DFT results

KCu(CO3)F (space group Pmc21) | r2SCAN and HSE06 | vibrational frequency with the highest IR intensity: 1511 cm-1 | integrated molar absorption coefficient of the strongest IR band: 940 km/mol | combined IR intensity of all vibrational modes: 3862 km/mol | highest infrared-active longitudinal optical mode frequency: 1592 cm-1
Sr2Ge3O8 (space group C2/m) | r2SCAN meta-GGA | vibrational frequency with the highest IR intensity: 362 cm-1 | integrated molar absorption coefficient of the strongest IR band: 2132 km/mol | combined IR intensity of all vibrational modes: 8330 km/mol | highest infrared-active longitudinal optical mode frequency: 737 cm-1
AgGaTeSe (space group Cc) | r2SCAN+rVV10 and r2SCAN | vibrational frequency with the highest IR intensity: 235 cm-1 | integrated molar absorption coefficient of the strongest IR band: 167 km/mol | combined IR intensity of all vibrational modes: 604 km/mol | highest infrared-active longitudinal optical mode frequency: 255 cm-1
Pb4ZrTi3O12 (space group I4mm) | r2SCAN meta-GGA | vibrational frequency with the highest IR intensity: 207 cm-1 | integrated molar absorption coefficient of the strongest IR band: 9403 km/mol | combined IR intensity of all vibrational modes: 29438 km/mol | highest infrared-active longitudinal optical mode frequency: 835 cm-1
CaMo2O4 (space group Fd-3m) | PBEsol+U | vibrational frequency with the highest IR intensity: 419 cm-1 | integrated molar absorption coefficient of the strongest IR band: 2698 km/mol | combined IR intensity of all vibrational modes: 4412 km/mol | highest infrared-active longitudinal optical mode frequency: 617 cm-1
SrBiO(AsO4) (space group P-1) | r2SCAN meta-GGA | vibrational frequency with the highest IR intensity: 729 cm-1 | integrated molar absorption coefficient of the strongest IR band: 1147 km/mol | combined IR intensity of all vibrational modes: 5392 km/mol | highest infrared-active longitudinal optical mode frequency: 875 cm-1
Zn2Fe3VO8 (space group C2/m) | r2SCAN+U and HSE06 | vibrational frequency with the highest IR intensity: 354 cm-1 | integrated molar absorption coefficient of the strongest IR band: 1632 km/mol | combined IR intensity of all vibrational modes: 11048 km/mol | highest infrared-active longitudinal optical mode frequency: 668 cm-1
Cd3Te2S (space group P3m1) | r2SCAN+rVV10 and r2SCAN | vibrational frequency with the highest IR intensity: 193 cm-1 | integrated molar absorption coefficient of the strongest IR band: 421 km/mol | combined IR intensity of all vibrational modes: 1180 km/mol | highest infrared-active longitudinal optical mode frequency: 284 cm-1
CuMg5O6 (space group C2/m) | r2SCAN and HSE06 | vibrational frequency with the highest IR intensity: 428 cm-1 | integrated molar absorption coefficient of the strongest IR band: 2227 km/mol | combined IR intensity of all vibrational modes: 7219 km/mol | highest infrared-active longitudinal optical mode frequency: 714 cm-1
CoRuF6 (space group R-3) | r2SCAN+U and HSE06 | vibrational frequency with the highest IR intensity: 552 cm-1 | integrated molar absorption coefficient of the strongest IR band: 1357 km/mol | combined IR intensity of all vibrational modes: 2614 km/mol | highest infrared-active longitudinal optical mode frequency: 673 cm-1
Rb2Hg2PdBr8 (space group C2/m) | r2SCAN+rVV10 and r2SCAN | vibrational frequency with the highest IR intensity: 234 cm-1 | integrated molar absorption coefficient of the strongest IR band: 181 km/mol | combined IR intensity of all vibrational modes: 591 km/mol | highest infrared-active longitudinal optical mode frequency: 254 cm-1
SrLaCuTe3 (space group Cmcm) | r2SCAN+rVV10 and r2SCAN | vibrational frequency with the highest IR intensity: 127 cm-1 | integrated molar absorption coefficient of the strongest IR band: 373 km/mol | combined IR intensity of all vibrational modes: 1043 km/mol | highest infrared-active longitudinal optical mode frequency: 175 cm-1